r²SCAN predicts that Pr4Na2O2Cl9 (P2_1/m) (remark: 4f levels left out) has a calculated electronic band gap of 0.91 eV.
HSE gives SnB2TiS6 (R-3) a calculated electronic band gap of 1.02 eV.
an optimally tuned hybrid with spin-orbit coupling predicts that Sr3PbTe4 (Pm-3m) has a calculated electronic band gap of 0.87 eV.
HSE gives PdCoBiO6 (P-31c) a calculated electronic band gap of 0.72 eV.
r²SCAN predicts that SrCaAuSb (F-43m) (on the lattice of SrCaAuBi) has a calculated electronic band gap of 0.75 eV.
HSE predicts that KBSe4 (C2/c) has a calculated electronic band gap of 2.12 eV.
GW (G0W0 from LDA) gives LiNaS (P4/nmm) a calculated electronic band gap of 4.87 eV.
HSE predicts that Sc2S2Te (Immm) (+1.5% biaxial strain in the (100) plane) has a calculated electronic band gap of 1.53 eV.
HSE gives PuPmBr5 (P2_1/m) (remark: 4f levels left out) a calculated electronic band gap of 0.58 eV.
r²SCAN predicts that NaCl-type thorium mononitride has a calculated electronic band gap of 0.00 eV.
r²SCAN+rVV10 predicts that C22H15ClN2 (P-1) has a calculated electronic band gap of 2.73 eV.
optB88-vdW predicts that FeO (Fm-3m) has a calculated electronic band gap of 0.00 eV.
r²SCAN gives a sheet of Mo2VSe5Te (Cm) (1 layer) a calculated electronic band gap of 0.31 eV.
BEEF-vdW gives YCd4O(BO3)3 (Cm) a calculated electronic band gap of 2.09 eV.
DD-PBE0 predicts that ZnCd2MgTe4 (Amm2) has a calculated electronic band gap of 1.88 eV.
HSE gives Mn3Cs2Cl8 (C2/m) a calculated electronic band gap of 4.86 eV.